[r2SCAN] tetragonal CuRuCaSi2 in I-4m2: formation energy = -0.5 eV per atom
[r²SCAN+rVV10] monoclinic MgCaTl2Cl6 in C2/m: electric field gradient Vzz at Tl = -3.86 ×10²¹ V/m², asymmetry parameter η of the Tl EFG tensor = 0.24, electric field gradient Vzz at Ca = 0.55 ×10²¹ V/m², asymmetry parameter η of the Ca EFG tensor = 0.50, absolute value of the nuclear quadrupole coupling constant of calcium = 0.547 MHz, highest ν_NQR(Ca) = 0.114 MHz
[r²SCAN+U] monoclinic Ni3Se4O10Cl2 in C2/m, at 300 K: phonon frequency below which 50% of the heat is carried = 43 1/cm
[HSE06] rhombohedral Al3LaH12 in R-3m: calculated VBM–CBM gap = 4.8 eV
[r2SCAN] hexagonal GeNb3Se6 in P6_3/mcm: formation energy = -0.9 eV per atom
[r2SCAN] tetragonal Ce3LaB24 in P4/mmm: calculated VBM–CBM gap = 0.0 eV
[r²SCAN+rVV10] monoclinic Bi5Sn2In5 in C2/m: intraband plasma frequency = 5.82 eV, Fermi velocity vF (rms) = 8.80 ×10⁵ m/s, product of electrical resistivity ρ and carrier mean free path λ = 13.6 ×10⁻¹⁶ Ω m², lowest plasma frequency ωp = 5.37 eV, largest intraband plasma frequency = 6.23 eV, ρλ along the most favorable axis = 12.4 ×10⁻¹⁶ Ω m²
[r²SCAN with HSE06 band edges] HfS2 in Fd-3m, Eu on Hf's site, in the growth that favours it most (remark: further charges may be stable): E_form (EF at midgap) = 1.53 eV
[r2SCAN] triclinic SrCuSe2O8 in P-1: electron effective mass along a direction 10° from [100] = 17 m₀
[r2SCAN] Zn2GaPN4 in I-4 (remark: signs depend on the cell's orientation): d14 coefficient for second-harmonic generation = 4.83 pm/V, d31 coefficient for second-harmonic generation = -0.78 pm/V
[r²SCAN+SOC] hexagonal RhNi4Ti in P6/mmm: magnetocrystalline anisotropy K = 0.13 MJ/m³, magnetocrystalline anisotropy (MCA) = 0.014 meV per magnetic atom, total spin magnetisation (μ₀M_spin) = 0.25 T
[SCAN+rVV10] Sr2CaBN3 in P4/mmm (remark: doubtful): hole eff. mass (directional harmonic avg.) = 0.659 m₀
[r2SCAN] SrNiSn in C2/m: electric field gradient Vzz at Sr = -3.67 ×10²¹ V/m², asymmetry parameter η of the Sr EFG tensor = 0.09, absolute value of the nuclear quadrupole coupling constant of strontium = 27.0 MHz, highest ν_NQR(Sr) = 4.50 MHz, electric field gradient Vzz at Ni = -3.10 ×10²¹ V/m², asymmetry parameter η of the Ni EFG tensor = 0.85
[r²SCAN+rVV10 with HSE06 band edges] Pm-3m Ti3InN(111) on P63/mmc WSe2(0001) (remark: this method failed a lab check: a barrier's change between two metals on one substrate): electron injection barrier = 0.500 eV, hole injection barrier = 0.915 eV
[r²SCAN+rVV10] monoclinic NpCsGeI6 in C2: cohesive energy per atom = 3.14 eV per atom, ρ_calc = 4.58 g/cc, SOC-corrected formation energy = -1.046 eV per atom
[r2SCAN] cubic Si4C3Ge in P-43m, at 3 GPa (remark: metallic, and in good metals electrons carry most of the heat; the lattice part leaves out scattering by electrons, so may be too high): frequency of the lowest Γ-point optical mode (negative values denote imaginary frequencies) = 214.5 1/cm, isotropic average of the lattice thermal conductivity tensor at 300 K = 75.53 W m-1 K-1, κl,avg (300 K, no isotope scattering) = 88.92 W m-1 K-1